crystal & symmetry & theory & electronic part of the relative permittivity at the r²SCAN level \\
\hline
orthorhombic Al1 P1 Se1 Zn1 & No. 31 & r2SCAN meta-GGA & 6.82 \\